First-principles data

cubic tetrairon nitride (110) on an orthorhombic yttrium orthoaluminate (001) substrate
functional: r2SCAN+rVV10
remark: this method failed a lab check: work of separation
W_sep: 2.26 J/m2